Computed values

r2SCAN+rVV10 gives Bi2Hg3S2Cl8 (C2/m) a nearest neighbours (Hg–S) of 2.39 Å and a nearest neighbours (Bi–Cl) of 2.61 Å.
r2SCAN+rVV10 gives MnNi2 (Immm, no. 71) a density of 8.49 g/cm³, a cohesive energy of 4.56 eV/atom and a states at Fermi level of 0.885 per eV per atom.
r2SCAN with HSE06 band edges gives a vacancy on the H sublattice (V_H) in Cd(HF)(AsF6)2 (P2_1/c, no. 14) a zero phonon line (electron capture at charge 0) of 3.59 eV, a relaxation energy (electron capture at charge 0) of 2.24 eV, a mean phonon energy (electron capture at charge 0) of 51 meV, a lower bound on the Huang Rhys factor (electron capture at charge 0) of 44.0, a classical barrier to nonradiative capture (electron capture at charge 0) of 0.20 eV and an emission peak if radiative (electron capture at charge 0) of 1.35 eV.
r2SCAN shifted to the HSE06 gap predicts that Cs3Bi(PO4)2 (P-3m1) has a refractive index at long wavelengths of 1.74, an electronic permittivity of 3.02, a refractive index at 589 nm of 1.76, a birefringence at long wavelengths of 0.013, a birefringence at 589 nm of 0.013 and a Abbe number of 46.
HSE gives CsPTeO5 (P-1, no. 2) a theoretical least direct gap of 5.48 eV, a theoretical band gap with spin-orbit coupling of 5.30 eV and a theoretical least direct gap with spin-orbit coupling of 5.43 eV.
r²SCAN predicts that a neutral Rh vacancy in Cr3Rh7 (C2/m) has a change of the net moment by a vacancy of 1.21 μB.
r2SCAN+U predicts that K4Na2Fe(HF2)3F6 (P2) has an electrons per atom (filled shells, K 3p) of 6.0, a band centre from the valence band top (filled shells, K 3p) of -10.36 eV, an electrons per atom (filled shells, Fe 3d) of 5.5, a band centre from the valence band top (filled shells, Fe 3d) of -4.96 eV, an electrons per atom (filled shells, H 1s) of 0.3 and a band centre from the valence band top (filled shells, H 1s) of -5.80 eV.
r2SCAN+rVV10 predicts that Pb2As2Po5 (P-3m1, no. 164) has a colour CIELAB (L*) of 94, a colour CIELAB (a*) of 0.00, a colour CIELAB (b*) of 2 and a colour CIELAB (C*) of 2.
r2SCAN+rVV10 predicts that ErAgTe2 (P-42_1m, no. 113) (at 300 K) has a cubic forces at classical thermal displacements percent of harmonic of 23, a four phonon percent of heat carrying phonons scattering of 12 and a tunnelling percent of conductivity of 12.
r2SCAN+rVV10 with HSE06 band edges gives R3m BaTiO3(11-20) deposited on Fm-3m K2Te(110) a valence offset (film less substrate) of -2.32 eV and a conduction offset (film less substrate) of -1.44 eV.
WC predicts that the (0001) face of Rh3Ga2Al2 (R-3m, no. 166) (20.2 Å film) has a work function of 4.7 eV.
r2SCAN + spin-orbit coupling gives electrons as charge carriers in BaIn2Te4 (Cccm, no. 66) a Seebeck coefficient at 600 K (doping 1e+18 per cm³) of -431 μV/K, a Seebeck coefficient at 600 K (doping 1e+19 per cm³) of -241 μV/K and a Seebeck coefficient at 600 K (doping 1e+20 per cm³) of -110 μV/K.